Simulation summary

Task: estimate the r²SCAN result for KAlTiO₄ (Pnn2).
Answer: volume 16 Å³/atom

Task: estimate the HSE06 result for pyrite-type platinum diantimonide.
Answer: computed least direct gap 0.31 eV
As measured, it has a smallest direct gap of 0.4 eV.